Crystal  Space group  Method  Volume of the conventional unit cell (8 atoms) [Å³]  Volume per atom [Å³]
BaPd2Bi  Pmmn  r2SCAN+rVV10  210.1  26.26